Calculated properties

* Cs₂LiNbS₄ (space group No. 2): HSEsol cell volume 483.8 Å³, number of formula units Z 2
* PdTeSe (space group No. 156): LDA cell volume 62.91 Å³, number of atoms in the cell 3